Calculated properties

According to MS1, Y2SiGe (space group Amm2, orthorhombic) has a conventional cell volume of 177.8 Å³ and a number of formula units Z of 2.

At the SevenNet-0 (machine-learned potential) level, Ba3Hf2TiO9 (space group P-3m1, trigonal) shows a conventional cell volume of 213.6 Å³, a number of atoms in the cell of 15 and a volume per atom of 14.24 Å³.

At the Stillinger-Weber (force field) level, CdZnSSe (space group P3m1) shows a conventional cell volume of 94.39 Å³, a number of formula units Z of 1 and a volume per atom of 23.60 Å³.

At the PET-MAD-S 1.6 (machine-learned potential) level, WC-type TaC (space group P-6m2) shows a conventional cell volume (2 atoms) of 23.11 Å³.

According to PBEsol, Nb3Ru4Ag (space group I4/mmm) has a conventional cell volume of 245.2 Å³, a number of formula units Z of 2 and a volume per atom of 15.33 Å³.

At the r2SCAN level, Mg2HfPb (space group P4/mmm) shows a conventional cell volume of 86.85 Å³ and a number of atoms in the cell of 4.

At the PBE level, AgInSnO4 (space group Pmc21, orthorhombic) shows a conventional cell volume of 192.6 Å³, a number of formula units Z of 2 and a volume per atom of 13.76 Å³.

According to LDA, Au5SiSb (space group P4/mmm, tetragonal) has a conventional cell volume of 125.0 Å³ and a number of atoms in the cell of 7.

According to PET-MAD-S 1.6 (machine-learned potential), Mg2In (space group I4/mmm, tetragonal) has a conventional cell volume of 136.4 Å³ and a number of formula units Z of 2.

At the r2SCAN+SOC level, Ti5Ta (space group P-62m, hexagonal) shows a conventional cell volume of 104.8 Å³ and a number of formula units Z of 1.

According to r2SCAN, rhombohedral LaOF has a conventional cell volume (hexagonal axes) of 287.1 Å³, a number of atoms in the cell of 18 and a volume per atom of 15.95 Å³.

At the Stillinger-Weber (force field) level, Cd2TeS (space group Cm, monoclinic) shows a conventional cell volume of 697.4 Å³ and a number of formula units Z of 6.

According to HSE06, Ba2SiSe5 (space group Cm, monoclinic) has a conventional cell volume of 496.5 Å³, a number of formula units Z of 2 and a volume per atom of 31.03 Å³.

At the PBEsol level, Nb2VCr (space group C2, monoclinic) shows a conventional cell volume (8 atoms) of 118.7 Å³.

At the PBE level, rhombohedral BiAlO3 (space group R3c) shows a conventional cell volume (hexagonal axes, 30 atoms) of 344.8 Å³ and a volume per atom of 11.49 Å³.

According to BEEF-vdW, Eu3In2P4 (space group Pnnm, orthorhombic) has a conventional cell volume of 469.8 Å³ and a number of atoms in the cell of 18.

According to r2SCAN, Rh2AgAu3Zn6 (space group I4mm, tetragonal) has a conventional cell volume (24 atoms) of 355.8 Å³ and a volume per atom of 14.82 Å³.

According to PET-OMat-S (machine-learned potential), Sn3Si2C3 (space group Fmm2) has a conventional cell volume of 574.6 Å³ and a number of atoms in the cell of 32.

At the SevenNet-l3i5 (machine-learned potential) level, BaSrHfZrO6 (space group P2/m) shows a conventional cell volume of 147.3 Å³, a number of atoms in the cell of 10 and a volume per atom of 14.73 Å³.

At the r2SCAN+rVV10 level, Ag2HgSnTe4 (space group I-4, tetragonal) shows a conventional cell volume (Z = 2) of 533.4 Å³ and a volume per atom of 33.34 Å³.

At the SevenNet-l3i5 (machine-learned potential) level, RbF2 (space group I4/mmm, tetragonal) shows a conventional cell volume (6 atoms) of 120.4 Å³.

According to PBEsol, Y4CoRh5Sn4 (space group Pm, monoclinic) has a conventional cell volume of 271.5 Å³, a number of formula units Z of 1 and a volume per atom of 19.39 Å³.

At the r2SCAN+D3(BJ) level, As3Se4 (space group C2/m, monoclinic) shows a conventional cell volume (14 atoms) of 329.4 Å³.

According to r2SCAN0, Mg8WO4(SO4)7 (space group Cm, monoclinic) has a conventional cell volume (96 atoms) of 1083 Å³.